Computed values

Crystal  Symmetry  Theory  Result
SnSiS4  F-43m, #216  MACE-MPA-0 (machine-learned potential)  unit cell volume 1231 Å³; number of formula units Z 4
AlB2-type WB2  -  HSE06  cell volume (Z = 1) 26.03 Å³